According to PET-OMat-S (machine-learned potential), In4GaP5 (space group I-4) has an E_form of -0.27 eV per atom. According to rev-vdW-DF2, V2WSi2 (space group P4/mbm) (remark: doubtful: it includes the strain energy of another functional's geometry) has an E_form of -0.35 eV per atom. According to PET-OMat-S (machine-learned potential), NbMo2Si3C6 (space group P3m1) has an E_form of 0.18 eV per atom. According to hybrid DFT (HSE06), NbPt2Zn3 (space group P4/mmm) has an E_form of -0.48 eV per atom. According to r²SCAN+U, La2MgWO6 (space group P-1) has an E_form of -3.17 eV per atom. At the DFT (LDA) level, Ca2Rh3P (space group R-3m) (remark: doubtful: it includes the strain energy of another functional's geometry) shows an E_form of -0.77 eV per atom. According to r²SCAN+rVV10, PbSnS2 (space group Pmn21) has an E_form of -0.58 eV per atom. At the r²SCAN+rVV10 level, C (space group Immm) shows an E_form of 0.43 eV per atom. When C (diamond, Fd-3m) is measured, the formation enthalpy is 1.895 kJ/mol (298 K). At the r²SCAN+SOC level, TaPt2Cu (space group I4/mmm) shows an E_form of -0.61 eV per atom. At the r²SCAN+U level, Mg4NiO5 (space group P-3m1) shows an E_form of -2.68 eV per atom. According to hybrid DFT (HSE06), LaPd2Au (space group Pmma) (remark: doubtful: it includes the strain energy of another functional's geometry) has an E_form of -0.87 eV per atom. According to r²SCAN+U, RbCeCr2O8 (space group C2/m) has an E_form of -2.31 eV per atom. At the r²SCAN+rVV10 level, LiAuI6 (space group P-1) shows an E_form of -0.35 eV per atom. At the DFT (LDA) level, Sc6Sn2C (space group Fm-3m) shows an E_form of -0.71 eV per atom. At the r²SCAN+rVV10 level, KLiIrCl6 (space group P-31c) shows an E_form of -1.35 eV per atom. At the DFT (r2SCAN) level, Ca2PtRhSi2 (space group P21/m) (2 + 2 superlattice) shows an E_form of -0.86 eV per atom.